DFT results

According to r²SCAN, NaNbS2 (space group #194) has a magnetic moment of 0.00 μB/formula unit. According to HSE06, BaYCuTeSe2 (space group #63) has a net moment of 0.00 μB per formula unit.